With r2SCAN meta-GGA, we obtain for tetragonal HfNbNi2Si4 [P4mm] an interband contribution to ε2 at 3 eV of 17 and an interband contribution to ε2 at 5 eV of 12.